Simulation summary

compound	space group	method	result
Zr3S3Se2Te	P3m1	rVV10	conventional cell volume (Z = 1) 227.8 Å³; volume per atom 25.31 Å³
Hg2Cd2SeTe3	P3m1	PBEsol	conventional cell volume 263.0 Å³; number of formula units Z 1
AlGaSb2	P-4m2	MACE-MPA-0+D3(BJ) (machine-learned potential)	unit cell volume 115.2 Å³; number of atoms in the cell 4
tetragonal NbLaO4	-	PBEsol	volume of the conventional unit cell (24 atoms) 331.6 Å³
Zn2SnO3	Imm2	PBE	unit cell volume (12 atoms) 173.9 Å³
Sr2BaS3	C2/c	r2SCAN	volume of the unit cell 707.1 Å³; number of atoms in the cell 24
CuPt2Zr	I4/mmm	r2SCAN	volume of the conventional unit cell (Z = 2) 125.4 Å³
Hg2NBr	R3m	PBE+D3(BJ)	unit-cell volume (hexagonal axes, Z = 3) 289.3 Å³